When LuOCl (space group No. 129) is calculated with DFT-HSE06, the unit cell volume is 112.3 Å³, the number of formula units Z is 2 and the volume per atom is 18.71 Å³.

When SrGeCl4 (space group Pmn21) is calculated with r2SCAN+rVV10, the unit cell volume (12 atoms) is 294.0 Å³.

When LiTlSe (space group No. 62) is calculated with HSE06+D3, the unit cell volume is 256.9 Å³ and the number of atoms in the cell is 12.

When LaZn2Al2 (space group No. 123) is calculated with MACE-MPA-0 (machine-learned potential), the unit cell volume (5 atoms) is 101.6 Å³.

When Ga5N2P2As (space group No. 160) is calculated with PET-MAD-S 1.6 (machine-learned potential), the unit cell volume (hexagonal axes) is 509.9 Å³ and the number of formula units Z is 3.

We ran SCAN+rVV10 on Ga3AlAs2P2 (space group No. 25) and found that its unit cell volume is 171.1 Å³, its number of formula units Z is 1 and its volume per atom is 21.39 Å³.

When Ca3CO (space group No. 62) is calculated with r2SCAN+rVV10, the unit cell volume is 349.2 Å³ and the number of atoms in the cell is 20.

We ran GFN1-xTB (tight binding) on Ga2AlP3 (space group C222) and found that its unit cell volume (Z = 4) is 530.5 Å³.